{"compound": "MgZrIrPt", "space_group": "F-43m", "method": "r²SCAN", "bandgap calculated with spin–orbit coupling (SOC) [eV]": 0.00}
{"compound": "Li4Ce3Sn4 intermetallic", "space_group": "Immm, no. 71", "method": "r²SCAN", "bandgap calculated with spin–orbit coupling (SOC) [eV]": 0.00}
{"compound": "strontium platinum gallium germanide Sr3PtGa3Ge2", "space_group": "P-62m, no. 189", "method": "r²SCAN", "bandgap calculated with spin–orbit coupling (SOC) [eV]": 0.00}
{"compound": "CuAl0.25In0.75S2", "space_group": "I-42d, no. 122", "system": "random solid solution", "method": "HSE", "bandgap calculated with spin–orbit coupling (SOC) [eV]": 1.54, "calculated bowing parameter b of the energy gap [eV]": 0.69}
{"compound": "YbHfRh2", "space_group": "P4/mmm", "method": "r²SCAN", "bandgap calculated with spin–orbit coupling (SOC) [eV]": 0.00}
{"compound": "Zr4PdAu intermetallic", "space_group": "P4/mmm, no. 123", "method": "r²SCAN", "bandgap calculated with spin–orbit coupling (SOC) [eV]": 0.00}
{"compound": "SnSiSe3", "space_group": "P-31m, no. 162", "method": "HSE", "bandgap calculated with spin–orbit coupling (SOC) [eV]": 0.00}
{"compound": "Sb1.5Bi0.5Se3", "space_group": "Pnma, no. 62", "system": "random solid solution", "method": "HSE", "bandgap calculated with spin–orbit coupling (SOC) [eV]": 1.18, "calculated bowing parameter b of the energy gap [eV]": 0.12, "SOC-corrected bandgap bowing parameter [eV]": 0.51}
{"compound": "yttrium magnesium telluride Y6Mg23Te", "space_group": "Fm-3m, no. 225", "method": "r²SCAN", "bandgap calculated with spin–orbit coupling (SOC) [eV]": 0.00}
{"compound": "Rh4Zn3Sn intermetallic", "space_group": "R-3m, no. 166", "method": "r²SCAN", "bandgap calculated with spin–orbit coupling (SOC) [eV]": 0.00}
{"compound": "LaZnSbS", "space_group": "R-3m, no. 166", "method": "r²SCAN+rVV10", "bandgap calculated with spin–orbit coupling (SOC) [eV]": 0.00}
{"compound": "Ta3AlN", "space_group": "Cmcm", "method": "r²SCAN", "bandgap calculated with spin–orbit coupling (SOC) [eV]": 0.00}
{"compound": "CaBi2TeO8", "space_group": "Cmmm", "method": "HSE", "bandgap calculated with spin–orbit coupling (SOC) [eV]": 0.00}
{"compound": "Y3CuAu2 intermetallic", "space_group": "P-3m1, no. 164", "method": "r²SCAN", "bandgap calculated with spin–orbit coupling (SOC) [eV]": 0.00}
{"compound": "Sb8Te9", "space_group": "R-3m, no. 166", "method": "HSE", "bandgap calculated with spin–orbit coupling (SOC) [eV]": 0.00}
{"compound": "Co2NiIr intermetallic", "space_group": "I-4m2, no. 119", "method": "r²SCAN", "bandgap calculated with spin–orbit coupling (SOC) [eV]": 0.00}